Simulation summary

compound	space group	system	functional	conduction-band deformation potential [eV]
ScInSe2	No. 166	temperature: 600, bands: hse06, carriers: electrons, doping: 19	strained cells' levels (r2SCAN, without spin-orbit coupling)	1.6
HgCd3Sb3As2P3	No. 4	temperature: 600, bands: hse06, carriers: electrons, doping: 19	strained cells' levels (r2SCAN, without spin-orbit coupling)	1.6